crystal, symmetry, functional, ħω_max [meV]
Sc4SbS2, Cmcm, PBEsol with spin–orbit coupling, 50